First-principles data

AlNb3 in R-3m was studied in MACE-MPA-0 (machine-learned potential), where its conventional cell volume (hexagonal axes) equals 211.3 Å³ and its number of atoms in the cell equals 12. Within r2SCAN+D3(BJ), ZrRe3S5Te3 in P3m1, trigonal is found to have a volume of the unit cell of 256.1 Å³, a number of formula units Z of 1 and a volume per atom of 21.34 Å³.